Simulation summary

rubidium copper trichloride (space group P4/mbm)
functional: r²SCAN
magnetic moment per atom: 0.00 μB per atom

CsLiPtSe3 (space group P21/m)
functional: vdW-DF-cx
magnetic moment per atom: 0.00 μB per atom

Ge2SbTe2 (space group R-3m)
functional: r2SCAN+D4
magnetic moment per atom: 0.00 μB per atom

Co2NiPtGe2Si2 (space group Pmm2), superlattice, 1/1 stacking
functional: optB88-vdW
magnetic moment per atom: 0.05 μB per atom

Sr2ScPd7P3 (space group I-4m2)
functional: r²SCAN
magnetic moment per atom: 0.00 μB per atom

ScRu2Si2 (space group Pbcm)
functional: GGA-PBEsol
magnetic moment per atom: 0.00 μB per atom

CuNi2O4 (space group P2/m)
functional: r²SCAN
magnetic moment per atom: 0.00 μB per atom

AgBiBr4 (space group Imma)
functional: r2SCAN+rVV10
magnetic moment per atom: 0.00 μB per atom

Ca4P2Te (space group C2/m)
functional: HSE
magnetic moment per atom: 0.00 μB per atom

Nb3Mo2 (space group I4/mmm)
functional: r²SCAN
magnetic moment per atom: 0.00 μB per atom

Sc3I5Br (space group P3m1)
functional: r2SCAN+rVV10
remark: the magnetic order is undecided
magnetic moment per atom: 0.22 μB per atom

Na13Ac3C2P2 (space group P4/mmm)
functional: r²SCAN
magnetic moment per atom: 0.00 μB per atom

Na7Sb6S13 (space group P-1)
functional: r2SCAN+rVV10
magnetic moment per atom: 0.00 μB per atom

MgPdSi (space group F-43m)
functional: r²SCAN
magnetic moment per atom: 0.00 μB per atom

Cs2AuScI6 (space group P4/mmm)
functional: rev-vdW-DF2
magnetic moment per atom: 0.00 μB per atom

Rb4Ag2PbBi (space group Amm2)
functional: r2SCAN+rVV10
magnetic moment per atom: 0.12 μB per atom

TbNiSb2 (space group P4/nmm)
functional: r²SCAN
remark: 4f moments left out
magnetic moment per atom: 0.00 μB per atom

Ca2Mn4As3P (space group C2/m)
functional: r2SCAN+rVV10
magnetic moment per atom: 0.00 μB per atom

Co2TeO6 (space group P-31m)
functional: r2SCAN+U
magnetic moment per atom: 0.00 μB per atom

SrMg2N2 (space group P-3m1)
functional: r2SCANh
magnetic moment per atom: 0.00 μB per atom

Ta2NS2 (space group R-3m)
functional: r2SCAN+rVV10
remark: the magnetic order is undecided
magnetic moment per atom: 0.19 μB per atom

Li2IrIn (space group F-43m)
functional: r²SCAN
magnetic moment per atom: 0.00 μB per atom

cubic cesium strontium chloride
functional: r2SCAN+rVV10
magnetic moment per atom: 0.00 μB per atom

lithium zinc phosphide (space group P4/nmm)
functional: r²SCAN
magnetic moment per atom: 0.00 μB per atom

SrHfO3 (space group Im-3)
functional: r²SCAN
magnetic moment per atom: 0.00 μB per atom

RbLiTe (space group P4/nmm)
functional: GGA-PBE
magnetic moment per atom: 0.00 μB per atom

molybdenum sesquisulfide (space group P2_1/m)
functional: r2SCAN+rVV10
magnetic moment per atom: 0.03 μB per atom

CaPtSi (space group P2_1/c)
functional: r²SCAN
magnetic moment per atom: 0.00 μB per atom

Pb2ZnTiO5 (space group I4mm)
functional: vdW-DF-cx
magnetic moment per atom: 0.00 μB per atom

Ruddlesden–Popper Sr3Co2O5Cl2
functional: r2SCAN+U+rVV10
magnetic moment per atom: 0.33 μB per atom

AgAsS2 (space group Cc)
functional: GGA-PBE
magnetic moment per atom: 0.00 μB per atom

GdCoIr2B2 (space group P6_222)
functional: r²SCAN
remark: the magnetic order is undecided
magnetic moment per atom: 1.04 μB per atom